Simulation summary

Within LDA, the Pd-Cu-Sn compound PdCu2Sn4 (No. 166) is found to have a unit cell volume (hexagonal axes, 21 atoms) of 414.2 Å³.
Within HSE06, manganese cobalt aluminum silicide (Mn2Co4AlSi) (No. 166) (remark: doubtful) is found to have a unit cell volume (hexagonal axes) of 293.4 Å³ and a number of atoms in the cell of 24.
Within r²SCAN, the Lu-Y-In compound LuY4In3 (No. 63) is found to have a unit cell volume of 927.0 Å³, a number of atoms in the cell of 32 and a volume per atom of 28.97 Å³.
lithium indium iron oxide (Li2InFeO4) (No. 22) was studied in PBE, where its unit cell volume equals 331.4 Å³, its number of formula units Z equals 4 and its volume per atom equals 10.36 Å³.
cesium copper chloride (Cs2CuCl4) (No. 139) was studied in LDA, where its unit cell volume (Z = 2) equals 381.6 Å³.
calcium magnesium carbide (CaMgC4) (No. 8) was studied in PET-OMAD-S (machine-learned potential), where its unit cell volume (12 atoms) equals 164.7 Å³.
Cd2PbSiBi4 (No. 121) was studied in r²SCAN, where its unit cell volume (Z = 2) equals 586.7 Å³ and its volume per atom equals 36.67 Å³.
Within PBEsol, zinc-blende GaAs (F-43m) is found to have a unit cell volume of 184.2 Å³ and a number of atoms in the cell of 8.
the Fe-Co-Ga compound Fe3Co4Ga (No. 123) was studied in r²SCAN, where its unit cell volume equals 91.88 Å³ and its number of formula units Z equals 1.
Within HSE06, GaSe (P-6m2) is found to have a unit cell volume of 219.4 Å³ and a number of atoms in the cell of 8.
the Mg-Zr-Au-Zn compound MgZrAuZn (No. 216) was studied in r²SCAN, where its unit cell volume (Z = 4) equals 289.6 Å³ and its volume per atom equals 18.10 Å³.
Within r2SCAN+U+rVV10, CrI2Cl (No. 12) is found to have a unit cell volume of 503.2 Å³ and a number of atoms in the cell of 16.
Within r2SCAN+rVV10, Th(SeO3)2 (C2/c) is found to have a unit cell volume of 559.8 Å³ and a number of formula units Z of 4.
Within GFN1-xTB (tight binding), ordered Ge0.4Si0.6 (No. 74) is found to have a unit cell volume of 458.3 Å³ and a number of atoms in the cell of 20.
Within PBEsol, cadmium lead selenide (Cd2PbSe3) (No. 119) is found to have a unit cell volume (12 atoms) of 378.2 Å³.
Within r²SCAN, thorium aluminum silicide (ThAlSi) (No. 187) is found to have a unit cell volume (3 atoms) of 65.37 Å³.
Within HSEsol, BaBi2O4 (C2/m) is found to have a unit cell volume of 587.4 Å³ and a number of atoms in the cell of 28.
Within PBE, In2Ga2PAs3 (Pmm2) is found to have a unit cell volume of 206.5 Å³ and a number of atoms in the cell of 8.
Within Stillinger-Weber (force field), Zn3CdSSe2Te (Pm) is found to have a unit cell volume of 197.3 Å³ and a number of formula units Z of 1.
Within PBEsol, La3Zr3Pd8 (R3) is found to have a unit cell volume (hexagonal axes, Z = 3) of 839.9 Å³.
ScRuFe2O6 (R3) was studied in PBE (remark: doubtful), where its unit cell volume (hexagonal axes) equals 323.5 Å³, its number of atoms in the cell equals 30 and its volume per atom equals 10.78 Å³.
Within PBEsol, BaIrSiO6 (P312) (remark: doubtful) is found to have a unit cell volume (Z = 1) of 123.2 Å³.
the Sc-Co compound Sc5Co (No. 12) was studied in PET-OMat-S (machine-learned potential), where its unit cell volume (Z = 2) equals 259.3 Å³.
zirconium niobium carbide (ZrNbC2) (No. 166) was studied in PET-MAD-S 1.6 (machine-learned potential), where its unit cell volume (hexagonal axes) equals 144.5 Å³, its number of atoms in the cell equals 12 and its volume per atom equals 12.04 Å³.